First-principles data

| compound | symmetry | method | remark | result | experiment |
|---|---|---|---|---|---|
| SnRh2Mg4Ge | P-6m2 | r2SCAN | - | E_above_hull 28 meV atom⁻¹; E_coh 3.58 eV atom⁻¹; density of states at the Fermi energy 0.29 per eV per atom; unrenormalized Sommerfeld coefficient γ0 5.44 mJ/(mol K²); density ρ 5.61 g/cm3; SOC-corrected formation energy -0.471 eV atom⁻¹ | - |
| SmZnPO | R-3m | r2SCAN | - | 50 K vibrational entropy 9.2 J/(mol K); 100 K vibrational entropy 32.8 J/(mol K); 200 K vibrational entropy 76.4 J/(mol K); 298 K vibrational entropy 109.6 J/(mol K); 600 K vibrational entropy 174.4 J/(mol K); 1000 K vibrational entropy 224.4 J/(mol K) | - |
| Al3NiFe2 | Pmmm | r2SCAN | - | E_above_hull 44 meV atom⁻¹; E_coh 4.49 eV atom⁻¹; density of states at the Fermi energy 0.39 per eV per atom; unrenormalized Sommerfeld coefficient γ0 5.52 mJ/(mol K²); density ρ 5.61 g/cm3 | - |
| amorphous In28.6Si9.5O61.9 | - | r2SCAN+rVV10 | a learned potential made the glass | vibrational entropy at 300 K 2.43 k_B per atom; zero-point vibrational energy (ZPVE) 72.3 meV atom⁻¹ | - |
| La4PBr5 | C2/m | r2SCAN+rVV10 | - | E_above_hull 9 meV atom⁻¹; E_coh 4.79 eV atom⁻¹; density of states at the Fermi energy 0.35 per eV per atom; unrenormalized Sommerfeld coefficient γ0 8.2 mJ/(mol K²); density ρ 5.05 g/cm3 | - |
| YSF | Pnma | r2SCAN | - | 50 K vibrational entropy 6.3 J/(mol K); 100 K vibrational entropy 23.4 J/(mol K); 200 K vibrational entropy 57.3 J/(mol K); 298 K vibrational entropy 82.5 J/(mol K); 600 K vibrational entropy 131.7 J/(mol K); 1000 K vibrational entropy 169.2 J/(mol K) | - |
| CuRhCoGe | F-43m | r2SCAN | - | E_above_hull 122 meV atom⁻¹; E_coh 4.64 eV atom⁻¹; density of states at the Fermi energy 0.32 per eV per atom; unrenormalized Sommerfeld coefficient γ0 3.00 mJ/(mol K²); density ρ 9.93 g/cm3 | - |
| Pd2Ni5Co2 | C2/m | r2SCAN | - | E_above_hull 51 meV atom⁻¹; E_coh 4.51 eV atom⁻¹; density of states at the Fermi energy 0.84 per eV per atom; unrenormalized Sommerfeld coefficient γ0 17.82 mJ/(mol K²); density ρ 9.89 g/cm3 | - |
| Mo6WV | Cmmm | r2SCAN | - | E_above_hull 2 meV atom⁻¹; E_coh 5.86 eV atom⁻¹; density of states at the Fermi energy 0.47 per eV per atom; unrenormalized Sommerfeld coefficient γ0 8.96 mJ/(mol K²); density ρ 10.94 g/cm3; SOC-corrected formation energy -0.057 eV atom⁻¹ | - |
| ZrV2 | I4/mmm | PBEsol+DMFT | - | electronic specific heat coefficient 13.131 mJ/(mol K²) | ZrV2 (Laves phase, Fd-3m): Sommerfeld coefficient 49.5 mJ/(mol K²) |
| Heusler SnCuNi2 | - | PBEsol+DMFT | - | electronic specific heat coefficient 5.824 mJ/(mol K²) | - |
| Ti8CN4 | P-4m2 | r2SCAN | - | E_above_hull 55 meV atom⁻¹; E_coh 6.38 eV atom⁻¹; density of states at the Fermi energy 0.56 per eV per atom; unrenormalized Sommerfeld coefficient γ0 17.3 mJ/(mol K²); density ρ 4.93 g/cm3 | - |
| Ir5Nb2Ta2 | Immm | PBEsol+DMFT | - | electronic specific heat coefficient 11.385 mJ/(mol K²) | - |
| Al2RhSr2 | R-3m | r2SCAN | - | E_above_hull 75 meV atom⁻¹; E_coh 3.74 eV atom⁻¹; density of states at the Fermi energy 0.39 per eV per atom; unrenormalized Sommerfeld coefficient γ0 4.60 mJ/(mol K²); density ρ 3.63 g/cm3 | - |
| FeMnGe2 | P4/mmm | PBEsol+DMFT | - | electronic specific heat coefficient 15.816 mJ/(mol K²) | - |
| VTa2SiC4 | P3m1 | PBEsol+DMFT | - | electronic specific heat coefficient 5.464 mJ/(mol K²) | - |
| Ag2Ca6P | P2_1/c | r2SCAN | - | E_above_hull 69 meV atom⁻¹; E_coh 2.86 eV atom⁻¹; density of states at the Fermi energy 0.47 per eV per atom; unrenormalized Sommerfeld coefficient γ0 9.99 mJ/(mol K²); density ρ 2.78 g/cm3 | - |
| hcp Fe | P63/mmc | PET-OMAD-S (machine-learned potential) | - | min. optical phonon freq. at Γ (imag. as negative) 246.9 1/cm; average linear CTE at room temperature 8.819 ×10⁻⁶ K⁻¹; α⊥c(300 K) 6.068 ×10⁻⁶ K⁻¹; CTE ∥ c at room temperature 14.32 ×10⁻⁶ K⁻¹; thermodynamic Grüneisen parameter γth at room temperature 2.176; constant-pressure heat capacity at room temperature 22.40 J/(mol K) | Fe (Im-3m): heat capacity 25 J/(mol K); Fe (bcc, Im-3m): linear thermal expansion coefficient 12 10⁻⁶/K (298 K), Grüneisen parameter 1.6; Fe (cubic): linear thermal expansion coefficient 12 10⁻⁶/K (298 K) |
| Pd5ScP | P4/mmm | PBEsol+DMFT | - | electronic specific heat coefficient 4.767 mJ/(mol K²) | - |
| In5Sb | Cmmm | r2SCAN | - | E_coh 2.42 eV atom⁻¹; density of states at the Fermi energy 0.51 per eV per atom; unrenormalized Sommerfeld coefficient γ0 7.20 mJ/(mol K²); density ρ 7.04 g/cm3; SOC-corrected formation energy 0.001 eV atom⁻¹ | - |
| TiSc2CaO6 | R3 | r2SCAN | - | CV,m at 50 K 16 J/(mol K); CV,m at 100 K 64 J/(mol K); CV,m at 200 K 148 J/(mol K); CV,m at 298 K 191 J/(mol K); CV,m at 600 K 232 J/(mol K); CV,m at 1000 K 243 J/(mol K) | - |
| Ca2ZnBiSb | Cmc21 | r2SCAN+rVV10 | - | 50 K vibrational entropy 33.0 J/(mol K); 100 K vibrational entropy 85.5 J/(mol K); 200 K vibrational entropy 159.5 J/(mol K); 298 K vibrational entropy 207.0 J/(mol K); 600 K vibrational entropy 292.5 J/(mol K); 1000 K vibrational entropy 355.5 J/(mol K) | - |
| Ga5Mg | P-62m | r2SCAN | - | E_above_hull 148 meV atom⁻¹; E_coh 2.58 eV atom⁻¹; density of states at the Fermi energy 0.37 per eV per atom; unrenormalized Sommerfeld coefficient γ0 5.28 mJ/(mol K²); density ρ 5.67 g/cm3 | - |
| Ca2Ag2Si | Immm | r2SCAN | - | E_above_hull 71 meV atom⁻¹; E_coh 3.26 eV atom⁻¹; density of states at the Fermi energy 0.28 per eV per atom; unrenormalized Sommerfeld coefficient γ0 3.25 mJ/(mol K²); density ρ 4.75 g/cm3 | - |